DFT results

r²SCAN+rVV10 run on Br4InRbTl2 in P2/m finished: average Rb Bader charge = 0.83 e, average Tl Bader charge = 0.67 e, average In Bader charge = 0.72 e, average Br Bader charge = -0.72 e
HSE06 run on aurous chloride in I41/amd, selenium substituting for chlorine finished: (0/−1) charge transition level above the VBM = 1.15 eV, (0/−1) charge transition level below the CBM = 1.00 eV